First-principles data

We ran HSE on tetragonal Ca₂NiCoO₆ in I4/m, tetragonal and found that its calculated bandgap is 0.00 eV. When monoclinic Pa₂ICl₈ in C2/m, monoclinic is calculated with HSE, the calculated bandgap is 0.84 eV. We ran HSE on monoclinic Ba₆RhS₂I₃ in C2/m, monoclinic and found that its calculated bandgap is 0.00 eV. We ran HISS on a thin (010)-oriented layer of BaMgF₄ (about 7 Å thick, with H for the outermost F) and found that its calculated bandgap is 5.00 eV.